Calculated properties

## Ti<sub>2</sub>NiGe<sub>2</sub> [Pm, #6]
r²SCAN results
calculated band gap: 0.0 eV

## CaPtP [P-6m2, #187]
r²SCAN results
width of hyperbolic range: 0.85 eV
mean interband ε2 from 800 to 2500 nm: 9.6

## BaSb2P [C2/m]
r2SCAN+rVV10 results
bulk modulus: 37 GPa

## Zr<sub>2</sub>TaNbGe<sub>2</sub> [Immm, #71]
r²SCAN results
bulk modulus: 154 GPa

## CdCu on top of HfO<sub>2</sub>
r²SCAN results
remark: a learned potential made the glass
work function of the parted electrode: 3.975 eV
unrelaxed work of separation: 0.668 J/m²

## HfNbCN [P3m1, #156]
r²SCAN results
formation energy: -1.2 eV/atom

## Ca<sub>2</sub>InGa [P4/mmm, #123]
r²SCAN results
electrons per atom (filled shells, In 5s): 1.6
band centre from the Fermi level (filled shells, In 5s): -5.37 eV
electrons per atom (filled shells, In 5p): 2.7
band centre from the Fermi level (filled shells, In 5p): -1.59 eV
electrons per atom (filled shells, Ga 4s): 1.6
band centre from the Fermi level (filled shells, Ga 4s): -5.79 eV

## BaYCu<sub>2</sub>Ge<sub>2</sub> [P-3m1, #164]
r²SCAN results
resistivity times mean free path, ρλ (along c): 28.26 10⁻¹⁶ Ω m²

## I4/mmm Sr2ZnN2(001) on Pnma CaTiO3(010)
r2SCAN+rVV10 with HSE06 band edges results
valence offset (film less substrate): 1.52 eV
conduction offset (film less substrate): -0.78 eV

## SrV4O10 [P-1], (01-1) surface, ending in O (out of VO) over V (out of VO) and O, from the bulk band edges
r2SCAN+U results
surface electron affinity: 4.4 eV

## BaZn<sub>2</sub>(AsO<sub>4</sub>)<sub>2</sub> [P2<sub>1</sub>/c, #14], lanthanum on the barium site (La<sub>Ba</sub>)
r2SCAN with HSE06 band edges results
unpaired electrons (charge +1): 0.00
unpaired electrons (charge 0): 1
unpaired electrons (charge -1): 0.00

## Cs<sub>2</sub>Ba<sub>3</sub>Cu<sub>2</sub>Sb<sub>2</sub>S<sub>10</sub> [C2/m, #12]
r2SCAN+rVV10 results
shear modulus: 17.9 GPa
Young's modulus: 45.9 GPa
Poisson ratio: 0.28
density: 4.55 g/cm³
hydrostatic bulk modulus: 35.2 GPa
universal anisotropy index: 0.19

## La6Ni2Al [Immm]
r²SCAN results
unscreened plasma energy of free electrons: 2.00 eV
least unscreened plasma energy over polarisations: 1.82 eV
lowest plasmon: 11.09 eV
plasmonic quality −ε1/ε2 at 633 nm: 0.29
sunlight absorbed by an opaque piece: 37 %
daylight through a 10 nm film: 23 %

## WRh<sub>5</sub>Pt<sub>2</sub> [I4/mmm, #139]
r²SCAN results
interband ε2 (3 eV): 22
interband ε2 (5 eV): 6.5

## Y<sub>2</sub>MgAu<sub>4</sub>In [P4/mmm, #123]
r²SCAN results
calculated band gap: 0.0 eV

## CuBe2AlO4 [P-3m1], temperature: 300, grain: 20
r2SCAN+U results
lattice thermal conductivity in its best direction at 300 K by the Boltzmann equation in r2SCAN+U: 102.59 W/(m K)
mean lattice thermal conductivity with one isotope of each element at 300 K by the Boltzmann equation in r2SCAN+U: 88.59 W/(m K)
share of the heat-carrying phonons' scattering that is by four-phonon collisions at 300 K by the Boltzmann equation in r2SCAN+U: 6.4 %
free path beyond which half of the heat is carried at 300 K by the Boltzmann equation in r2SCAN+U: 53.3 nm
lattice thermal conductivity along a at 300 K by the Boltzmann equation in r2SCAN+U: 102.59 W/(m K)
lattice thermal conductivity along b at 300 K by the Boltzmann equation in r2SCAN+U: 102.59 W/(m K)